DFT results

Crystal; Symmetry; Functional; Formation energy referenced to the Fm-3m phases of NaBr and LiBr [meV/atom]
tetragonal NaLiBr₂ (sodium lithium bromide); P4/mmm; PBE+D3(BJ); 32.32